First-principles data

With DFT-r2SCAN, we obtain for monoclinic Zr3Fe4As4 (Pm, No. 6) a total magnetic moment of 0.00 μB per formula unit.
Calculations on Cs2CrCl4 (Cmce) with r²SCAN+U (remark: the magnetic order is undecided) yield a net moment of 4.00 μB/formula unit.
Calculations on orthorhombic Hf6Ge5 (Ibam, No. 72) with DFT-r2SCAN yield a total spin moment of 0.00 μB/formula unit.
Calculations on HfCu2P2 (P-3m1) with DFT-r2SCAN yield a net moment of 0.00 μB per formula unit.
With DFT-r2SCAN, we obtain for tetragonal ZnCo4S5 (I-4m2, No. 119) a total magnetic moment of 0.00 μB/formula unit.
Calculations on PrCo2In (Pmma) with DFT-r2SCAN (remark: 4f moments left out; the magnetic order is undecided) yield a magnetic moment of 3.70 μB per formula unit.
With DFT-r2SCAN, we obtain for C36 TiCo2 (P6_3/mmc, No. 194) (remark: the magnetic order is undecided) a net moment of 2.00 μB per formula unit.
Calculations on tetragonal Cs2MoOBr5 (I4mm, No. 107) with HISS (remark: another spin order may be lower) yield a net magnetic moment per formula unit of 1.00 μB.